Calculated properties

tetragonal YPdSb2 [P4/nmm], Sb-121 Moessbauer spectrometry; r2SCAN; average Mössbauer isomer shift (IS) referenced to InSb: -0.23 mm/s
tetragonal Ca2Ni4IrSb3 [P-4m2], Sb-121 Moessbauer spectrometry; r2SCAN; average Mössbauer isomer shift (IS) referenced to InSb: 1.97 mm/s
triclinic MnSb4O12 [P1], Sb-121 Moessbauer spectrometry; r2SCAN; average Mössbauer isomer shift (IS) referenced to InSb: 8.03 mm/s
Sr3Mg2Cu2Sb4 [P-3m1], 121Sb Mössbauer spectrum; r2SCAN+rVV10; average Mössbauer isomer shift (IS) referenced to InSb: 1.76 mm/s
orthorhombic BaCuSbSe3 [Pbam], Sb-121 Moessbauer spectrometry; r2SCAN+rVV10; average Mössbauer isomer shift (IS) referenced to InSb: -3.72 mm/s
monoclinic CsSb2O4(PO4) [C2/m], Sb-121 Moessbauer spectrometry; r2SCAN; average Mössbauer isomer shift (IS) referenced to InSb: 8.53 mm/s
monoclinic Pd3Sb2Se2 [C2/m], Sb-121 Moessbauer spectrometry; r2SCAN; average Mössbauer isomer shift (IS) referenced to InSb: -3.04 mm/s
La2Pd4Sb3P [P-4m2], 121Sb Mössbauer spectrum; r2SCAN; average Mössbauer isomer shift (IS) referenced to InSb: 1.23 mm/s